First-principles data

crystal  symmetry  method  remark  result
Pd₂Sn  Cmc2₁  HSEsol  -  volume of the conventional unit cell (24 atoms) 397.8 Å³; volume per atom 16.57 Å³
ZrNb2WC4  R3m  OFR2  -  volume of the conventional unit cell (hexagonal axes, 24 atoms) 271.7 Å³
SrMoO4  P4/nbm  r2SCAN  -  volume of the conventional unit cell 174.6 Å³; number of formula units Z 2; volume per atom 14.55 Å³
MgScIr₄  F4̄3m  MACE-MPA-0 (machine-learned potential)  -  volume of the conventional unit cell 394.9 Å³; number of atoms in the cell 24
Ba2HgNpS6  P21/c  r²SCAN+rVV10  -  volume of the conventional unit cell 533.2 Å³; number of formula units Z 2
rock-salt TiN  -  rVV10  -  volume of the conventional unit cell 78.08 Å³; number of formula units Z 4
Y₃Rh₉Ga₃Si₂  P6̄2m  r2SCAN  -  volume of the conventional unit cell 266.9 Å³; number of atoms in the cell 17
In₂AlBN₄  Cm  PBEsol  -  volume of the conventional unit cell 182.9 Å³; number of atoms in the cell 16
WO₂  P2₁/c  PBE  -  volume of the conventional unit cell 123.0 Å³; number of formula units Z 4; volume per atom 10.25 Å³
Ba3InS4Cl  I4/mcm  r²SCAN0  -  volume of the conventional unit cell 1017 Å³; number of atoms in the cell 36; volume per atom 28.24 Å³
Ta₂SiGe₃  Amm2  r2SCAN  -  volume of the conventional unit cell (12 atoms) 188.3 Å³; volume per atom 15.70 Å³
thiospinel CoRh₂S₄  -  r2SCAN  -  volume of the conventional unit cell 948.6 Å³; number of formula units Z 8; volume per atom 16.94 Å³
Ga5Al3O12  Cm  HSE06  -  volume of the conventional unit cell (40 atoms) 400.4 Å³; volume per atom 10.01 Å³
LaBe₂H₇  Pc  r2SCAN  -  volume of the conventional unit cell (Z = 2) 181.2 Å³
orthorhombic CsPbBr₃  -  r²SCAN+rVV10  -  volume of the conventional unit cell 782.8 Å³; number of formula units Z 4
InAl3O6  R-3  PBEsol  -  volume of the conventional unit cell (hexagonal axes) 573.9 Å³; number of formula units Z 6; volume per atom 9.565 Å³
Pb3MgSe4  I4/mmm  r2SCAN  -  volume of the conventional unit cell (Z = 2) 440.5 Å³
Pb₃Se₂Te  C2/m  PET-MAD-S 1.6 (machine-learned potential)  -  volume of the conventional unit cell 755.6 Å³; number of atoms in the cell 24; volume per atom 31.48 Å³
CaGe₂  P4₂/mnm  PBEsol  -  volume of the conventional unit cell 186.6 Å³; number of atoms in the cell 6
W₃MoAs₈Te₈  R3m  optB86b-vdW  -  volume of the conventional unit cell (hexagonal axes) 1514 Å³; number of formula units Z 3
V₂O  P3̄m1  MS2  -  volume of the conventional unit cell (3 atoms) 31.13 Å³
MnFeCo2  I-4m2  PET-OMat-S (machine-learned potential)  not the ground state  volume of the conventional unit cell (8 atoms) 87.20 Å³
CuVN2  R-3m  LDA  -  volume of the conventional unit cell (hexagonal axes) 104.5 Å³; number of atoms in the cell 12; volume per atom 8.708 Å³
NiPd₂Te₆  P3̄1m  r²SCAN+rVV10  -  volume of the conventional unit cell (9 atoms) 215.2 Å³
CsCl-type ScCu  -  RPBE  -  volume of the conventional unit cell (2 atoms) 35.29 Å³
TaW4  I4/m  r²SCAN+SOC  -  volume of the conventional unit cell 162.6 Å³; number of atoms in the cell 10
antiperovskite Sc₃InN  Pm3̄m  r²SCAN+D3(BJ)  -  volume of the conventional unit cell (Z = 1) 87.02 Å³
ZrTiMn₂Co₂  Pc  PBEsol  -  volume of the conventional unit cell 153.2 Å³; number of formula units Z 2
Li₃AgPb₄Te₄F₄  I4̄2m  PBEsol  -  volume of the conventional unit cell (Z = 2) 686.1 Å³; volume per atom 21.44 Å³
Sc12RhIn3  P4/mmm  r2SCAN  -  volume of the conventional unit cell (16 atoms) 357.9 Å³
Ba₄Te₃O  Pm3̄m  r²SCAN+D3(BJ)  -  volume of the conventional unit cell (Z = 1) 314.5 Å³
C₁₆H₈O₃  P2₁2₁2₁  rVV10  -  volume of the conventional unit cell 1059 Å³; number of formula units Z 4